With HSE06+SOC, we obtain for Bi2S3 (bismuth sulfide) (R-3m, No. 166) a Seebeck coefficient α at room temperature without doping of -516 uV/K, a Seebeck coefficient α at 600 K without doping of -227 uV/K and a Seebeck coefficient α at 900 K without doping of -144 uV/K.
Calculations on Mn6GeSi (Amm2, No. 38) with r2SCAN yield a G of 69.7 GPa, a Young's modulus of 169 GPa, a ν of 0.21, a calculated density of 6.81 g/cm^3, a bulk modulus of elasticity of 97.3 GPa and a universal elastic anisotropy index of 0.30.
With PBEsol, we obtain for the tantalum niobium chromium carbide Ta3Nb2CrC6 (P3m1, No. 156) a volume of 10.6 Å³/atom.
Calculations on positive charge carriers (holes) in SiAsTe3 (R-3, No. 148) with r2SCAN+SOC (remark: The undoped crystal's own electrons and holes change the coefficient by 10 μV/K or more up to 10¹⁸ per cm³ at 600 K and up to 10¹⁹ at 900 K, and the second set's often at heavier doping and lower temperature too. Those values hang on the gap, and on giving electrons and holes the same relaxation time. r2SCAN usually makes a gap too narrow. HSE06 gives these bands a gap of 0.89 eV) yield a 300 K Seebeck coefficient when doped to 1e+18 carriers per cubic centimeter of 548 uV/K, a 300 K Seebeck coefficient when doped to 1e+19 carriers per cubic centimeter of 350 uV/K, a 300 K Seebeck coefficient when doped to 1e+20 carriers per cubic centimeter of 156 uV/K and a 300 K Seebeck coefficient when doped to 1e+21 carriers per cubic centimeter of 34 uV/K.
Calculations on SrCu3Ru4O12 (Im-3) with r2SCAN yield a net magnetization of 0.25 μB/atom.
With r2SCAN, we obtain for the Pd5In3/AlGaN2(000-1) interface a γ_int of 2.12 J m⁻².
With r2SCAN, we obtain for the V_Ir^0 defect in calcium copper iridium oxide CaCu3Ir4O12 (Im-3, No. 204) (Ir-rich) a formation energy before relaxation of 3.52 eV and a net magnetic moment change Δμ of 3.6 μB.
Calculations on the sodium tin nitride NaSnN (P63mc, No. 186) with r2SCAN+rVV10 yield a bulk elastic modulus of 62 GPa.
Calculations on recoil-free γ-ray resonance absorption by iridium-193 in uranium iridium silicide U2Ir3Si5 (Ibam, No. 72) with r2SCAN yield an average isomer shift relative to Ir metal of 0.57 mm/s.
Calculations on the Rh-Au-Zn compound RhAu6Zn12 (R-3m, No. 166) with r2SCAN yield a plasma frequency ω_p of 4.69 eV, a square root of the mean-square Fermi velocity of 8.60 ×10⁵ m/s, a ρ·λ of 20.8 ×10⁻¹⁶ Ω m², an ω_p,min of 3.66 eV, a maximum plasma energy ħω_p of 6.25 eV and a product of resistivity and electron mean free path along the most favourable axis of 12.8 ×10⁻¹⁶ Ω m².
With r2SCAN with HSE06 band edges, we obtain for the Sn_i defect in titanium tin oxide TiSn2O4 (P42/mbc, No. 135) (remark: further charges may be stable) a spectral width of the emission at room temperature (e⁻ capture, initial q = +4) of 0.42 eV.
Calculations on a-Zr0.8Sc0.2O1.9 deposited on GaN with r2SCAN with hybrid band edges (remark: a learned potential made the glass) yield a valence band lineup (GaN measured from Zr0.8Sc0.2O1.9) of 1.038 eV.
With r2SCAN, we obtain for the Ti-Mn-Ni-Al compound TiMnNiAl (F-43m, No. 216) a C11 of 343 GPa, a C12 of 110 GPa and a C44 of 123 GPa.
Calculations on MgTe (I4/m) with r2SCAN+rVV10 yield an effective mass of holes in the a–b plane of 3.1 m₀ and a hole effective mass along c of 0.36 m₀.
Calculations on LaAl2 (lanthanum dialuminide) (P63/mmc, No. 194) with r2SCAN yield an Al–Al nearest-neighbor distance of 2.81 Å and a closest La–Al contact distance of 3.34 Å.
With r2SCAN, we obtain for the Cr_Cu defect in stannite Cu2CdGeTe4 (on 1 of 8 sublattice sites) an energy of substitution of 0.38 eV.